[PBEsol+DMFT] Al4AgCoRu3 (#42), (001) plane strained biaxially by +1.2%: Sommerfeld coefficient γ = 45.675 mJ/(mol K²)
[r²SCAN] NiY6Se5 (#12): energy above the convex hull = 0.0 meV atom⁻¹, atomization energy per atom = 5.30 eV per atom, D(EF) = 0.28 per eV per atom, bare linear specific-heat coefficient γb = 8.0 mJ/(mol K²), density ρ = 5.67 g/cm^3
[r²SCAN] La2YHfN4 (P2/m): energy above the convex hull = 39 meV atom⁻¹, atomization energy per atom = 6.41 eV per atom, D(EF) = 0.17 per eV per atom, bare linear specific-heat coefficient γb = 3.28 mJ/(mol K²), density ρ = 8.13 g/cm^3, formation energy with SOC = -1.723 eV per atom
[PBEsol+DMFT] FeCo5Pd (R3m): Sommerfeld coefficient γ = 103.25 mJ/(mol K²)